First-principles data

With HSE06, we obtain for HfZrRu2As2 in P-4m2, #115 a D(E) averaged from about 0.2 eV below to about 0.2 eV above EF of 0.892 states/eV per atom, a Voigt–Reuss–Hill shear modulus of 52.26 GPa, a polycrystalline Young's modulus (Hill) of 142.0 GPa, a single-crystal elastic constant C11 of 229.2 GPa, a single-crystal elastic constant C12 of 144.6 GPa and a single-crystal elastic constant C13 of 130.3 GPa.
With r2SCAN, we obtain for CrIr3 in Pm-3m, #221 (+1.5% uniaxial strain along [111]) a D(E) averaged from about 0.2 eV below to about 0.2 eV above EF of 0.675 states/eV per atom, an average Fermi velocity of 5.982 10⁵ m/s, a degree of spin polarisation around EF of 40.80 %, a max. atomic spin moment ms of 2.430 Bohr magnetons, an energy difference ΔE with respect to the unstrained lattice of 5.905 meV per atom and a uniaxial tensile stress (negative in compression) of 8.940 GPa.